DFT results

Task: estimate the r2SCAN result for HfSbSc in I4/mmm.
Answer: unit cell volume (Z = 4) 272.8 Å³

Task: estimate the WC result for layered alpha-AlLiO2.
Answer: unit cell volume (hexagonal axes) 98.33 Å³, number of formula units Z 3 and volume per atom 8.194 Å³

Q: What does PBEsol give for Lu8Na7PdS16 in R3m?
A: The volume of the unit cell (hexagonal axes) is 2021 Å³, the number of formula units Z is 3 and the volume per atom is 21.05 Å³.

Task: estimate the SevenNet-0 (machine-learned potential) result for In3Na5O4 in I4/mmm.
Answer: unit cell volume (24 atoms) 426.9 Å³

Q: What does rVV10 give for ClHRb2 in P4/mmm?
A: The unit-cell volume is 128.9 Å³, the number of atoms in the cell is 4 and the volume per atom is 32.23 Å³.

Q: What does PBEsol give for Cl2Sr2Te in P-3m1?
A: The unit cell volume (Z = 1) is 155.2 Å³.

Task: estimate the PBEsol result for Ga2MnO6Pb in P-6m2.
Answer: cell volume 121.3 Å³, number of formula units Z 1 and volume per atom 12.13 Å³

Task: estimate the PBE result for MoAl in Pm-3m.
Answer: cell volume 30.54 Å³ and number of atoms in the cell 2